Calculated properties

formula  space group  system  functional  remark  result  lab value
NiAs-type scandium monotelluride  -  under uniaxial strain of -2% in the [1$\bar{1}$00] direction  LDA  -  lowest Γ-point phonon frequency excluding acoustic modes (imaginary reported as negative) 124.1 cm^-1  -
rutile hafnium dioxide  -  -  WC  -  c$_{33}$ 485.1 GPa; c$_{44}$ 105.0 GPa; Poisson's ratio (Voigt–Reuss–Hill average) 0.305  HfO2 (phase not stated): Poisson's ratio 0.2
Al$_3$InP$_3$N  Pmm2, #25  -  GFN1-xTB (tight binding)  -  atomic volume 20.2 Å³ per atom  -
CoNi$_2$Na$_3$O$_6$  C2/m, #12  -  HSE06  -  maximum absolute local magnetic moment on Ni (atomic-sphere integration) 1.04 μB; maximum absolute local magnetic moment on O (atomic-sphere integration) 0.14 μB  -
MnFeSi4  P4/mmm  -  optB86b-vdW+SOC  -  density of states within about 0.4 eV of the Fermi energy 0.539 states/eV per atom; maximum local spin moment 0.307 μB; maximum absolute local orbital moment 0.002 μB  -
YBrCl$_2$  C2/m, #12  -  HSE06  -  computed band gap 5.33 eV  -
AuRbTe  Pmma, #51  n-type conduction  HSE06 with spin–orbit coupling  -  thermopower S with 1e+18 carriers/cm³ at 300 K -402 μV K⁻¹; thermopower S with 1e+19 carriers/cm³ at 300 K -210 μV K⁻¹; thermopower S with 1e+20 carriers/cm³ at 300 K -63 μV K⁻¹  -
Cr$_4$CdAgSe$_8$  F$\bar{4}$3m, #216  -  r²SCAN  -  bulk modulus B$_0$ 72 GPa  -
Cr$_2$EuKO$_8$  C2/m, #12  -  r²SCAN  -  computed min. direct gap 0.77 eV  -
ErCl$_3$ (erbium(III) chloride)  P6$_3$/mmc, #194  (21$\bar{3}$0) face  r2SCAN+rVV10  -  E$_{surf}$ 0.07 J m-2  -
In$_2$PtPdBa  P4/nmm, #129  -  r²SCAN  -  n(In 5s) per atom summed over filled states 1.4; E$_F$-referenced center of mass of the occupied In 5s partial DOS -5.54 eV; n(In 5p) per atom summed over filled states 2.1; E$_F$-referenced center of mass of the occupied In 5p partial DOS -2.68 eV  -
FrAsTeO$_6$  P312, #149  -  r²SCAN  -  hull distance 0.0 meV per atom; calculated density 5.60 g/cm^3; formation energy E$_f$ calculated with spin–orbit coupling (SOC) -1.372 eV per atom  -
Pd3Se2  R32  -  r²SCAN  -  mean imaginary part of the interband dielectric function from 800 to 2500 nm 39  -
SnPd$_{15}$Sc$_4$  P4/mmm, #123  -  r²SCAN  -  ρλ along the worst axis 22.8 ×10⁻¹⁶ Ω m²  -
AlRbSiO$_4$  Pna2$_1$, #33  -  r²SCAN  -  hull distance 0.0 meV per atom; atomisation energy per atom 5.93 eV per atom; calculated density 3.16 g/cm^3  density 3.14 g/cm³
HfSrSiO$_5$  C2/c, #15  -  r2SCAN+U, at the ground state's structure  -  estimated energy separation from the Ce³⁺ 5d state to the conduction band minimum 1.13 eV  -
UCrS$_3$  Pnma, #62  -  r²SCAN  -  imaginary part of the interband dielectric function at 0.5 eV 8.5; imaginary part of the interband dielectric function at 0.75 eV 10; imaginary part of the interband dielectric function at 1 eV 6.3; imaginary part of the interband dielectric function at 1.25 eV 4.9; imaginary part of the interband dielectric function at 1.5 eV 5.1; imaginary part of the interband dielectric function at 2 eV 4.3  -
Ga$_2$AgSrSi  Imm2, #44  -  r²SCAN  -  n(Ag 4d) per atom summed over filled states 9.8; E$_F$-referenced center of mass of the occupied Ag 4d partial DOS -5.47 eV; n(Ga 4s) per atom summed over filled states 1.2; E$_F$-referenced center of mass of the occupied Ga 4s partial DOS -6.90 eV; n(Ga 4p) per atom summed over filled states 2.4; E$_F$-referenced center of mass of the occupied Ga 4p partial DOS -3.39 eV  -
clinopyroxene-type lithium metavanadate  -  positive charge carriers (holes)  r2SCAN with spin–orbit coupling  The holes are so heavy that they may hop rather than move in bands, which the calculation assumes  thermopower S with 1e+18 carriers/cm³ at 600 K 826 μV K⁻¹; thermopower S with 1e+19 carriers/cm³ at 600 K 628 μV K⁻¹; thermopower S with 1e+20 carriers/cm³ at 600 K 430 μV K⁻¹; thermopower S with 1e+21 carriers/cm³ at 600 K 231 μV K⁻¹  -
NiSrLiF$_6$  P$\bar{3}$1c, #163  -  r2SCAN+U  -  n(Ni 3d) per atom summed over filled states 7.6; Ni 3d-band center vs. VBM (occupied states) -4.11 eV; n(F 2p) per atom summed over filled states 5.7; F 2p-band center vs. VBM (occupied states) -1.59 eV  -
AgAuTi$_4$  P4/mmm, #123  -  MACE-MPA-0 (machine-learned potential)  -  lowest Γ-point phonon frequency excluding acoustic modes (imaginary reported as negative) 64.51 cm^-1  -
GaZrMg$_2$  P4/mmm, #123  -  r²SCAN  -  C11 124 GPa; C12 71.2 GPa; C13 39.8 GPa; C33 133 GPa; C44 64.8 GPa; C66 76.0 GPa  -
cubic GaN(110)/SrCaSi(100) heterojunction  -  -  r2SCAN+rVV10 with HSE06 band edges  -  band offset VBM(GaN) − VBM(SrCaSi) -1.74 eV; band offset CBM(GaN) − CBM(SrCaSi) 0.419 eV  -
ZnCd$_2$O$_3$  Imm2, #44  n-type conduction  r2SCAN with spin–orbit coupling  The undoped crystal's own electrons and holes change the coefficient by 10 μV/K or more up to 10¹⁸ per cm³ at 600 K and up to 10¹⁹ at 900 K, and the second set's often at heavier doping and lower temperature too. Those values hang on the gap, and on giving electrons and holes the same relaxation time. r2SCAN usually makes a gap too narrow. HSE06 gives these bands a gap of 1.25 eV  peak relaxation-time-normalized power factor at 600 K with S at least 100 μV K⁻¹ in absolute value 2.8 ×10¹⁰ W/(m K² s); peak relaxation-time-normalized power factor at 900 K with S at least 100 μV K⁻¹ in absolute value 5.7 ×10¹⁰ W/(m K² s)  -
Sc$_8$CP$_3$Te$_3$  R$\bar{3}$m, #166  -  r²SCAN  -  mean imaginary part of the interband dielectric function from 800 to 2500 nm 7.0  -
ScCu2Si3  C2/m  -  r²SCAN  -  volume-normalised absorption cross-section of a small spherical particle in water over 400–700 nm 11 μm²/μm³; volume-normalised absorption cross-section of a small spherical particle in water over 700–1350 nm 4.4 μm²/μm³  -
IrBaSiO$_6$  P312, #149  -  PBEsol  doubtful  formation energy from the elements -1.96 eV per atom  -
La$_2$Mg  Cmcm, #63  -0.5% isotropic strain within the (001) plane  PBEsol  -  lowest Γ-point phonon frequency excluding acoustic modes (imaginary reported as negative) 18.50 cm^-1  -
NiK$_3$Rb$_3$Br$_8$  R$\bar{3}$m, #166  -  r2SCAN+U+rVV10  -  hull distance 52 meV per atom; calculated density 3.15 g/cm^3  -
BaLiSH  P4/nmm, #129  -  LDA  -  lowest Γ-point phonon frequency excluding acoustic modes (imaginary reported as negative) 52.22 cm^-1; direction-averaged optical dielectric constant 5.163; long-wavelength refractive index n$_∞$ averaged over polarisation directions 2.272; double refraction (n$_e$ − n$_o$) -0.036  -
MnYFrSe$_3$  Cmcm, #63  -  r2SCAN+rVV10  -  avg. Bader charge (Fr) 0.81 e; avg. Bader charge (Y) 1.96 e; avg. Bader charge (Mn) 1.03 e; avg. Bader charge (Se) -1.27 e  -
AcTlCl  R$\bar{3}$m, #166  -  r2SCAN+rVV10 shifted to the HSE06 gap  -  refractive index perpendicular to the c axis at 589 nm 4.67; index of refraction for c-polarized light (589 nm) 4.63  -